[HSE06+D3] orthorhombic SiS2 (space group Ibam): volume of the unit cell = 313.4 Å³, number of formula units Z = 4